DFT results

| Compound | Symmetry | System | Method | Result |
|---|---|---|---|---|
| ZrPdSn intermetallic | #216 | at 300 K | DFT-r2SCAN | 3rd-order/2nd-order force ratio in percent for thermal displacements with classical statistics 14; % of heat-carrying phonon scattering from 4ph processes 5; Wigner coherence term as a percentage of total κL 0.00 |
| BaRh2Si2 | P21/c | (001) surface, ending in Si over Rh and Si | DFT-r2SCAN | change in distance of the outermost Si atoms from the slab midplane on relaxation 0.03 Å |
| ErAgSn intermetallic | #186 | - | DFT-r2SCAN | ρ × λ (worst axis) 129 ×10⁻¹⁶ Ω m² |
| MoRu8 intermetallic | #139 | on the lattice of MoNi8 | DFT-PBEsol | density of states N(E) averaged over approximately EF ± 0.2 eV 0.741 states/eV per atom |
| manganese tantalate | #162 | - | r2SCAN+U shifted to the HSE06 gap | ordinary index no at 589 nm (E ⊥ c) 2.24; c-axis refractive index at 589 nm 2.08 |
| MnK2P4O12 | #9 | - | r2SCAN+U | ΔHf -2.5 eV/atom |
| silver tellurate | #15 | - | DFT-HSE06 | calculated direct band gap 1.25 eV; bandgap calculated with spin–orbit coupling (SOC) 1.23 eV; calculated smallest same-k valence-to-conduction gap with SOC 1.23 eV |
| BaAuZn2Pb intermetallic | #107 | - | DFT-r2SCAN | crystallographic density Dx 8.926 g/cm³; average nearest-neighbor distance 2.854 Å; a 4.702 Å; c-axis length 11.31 Å; mean distance between the lead site and the 5 closest atoms 2.849 Å |